Calculated properties

r²SCAN run on DyPdAuSi2 in I-4m2, (112)-oriented surface finished: surface energy = 1.30 J/m²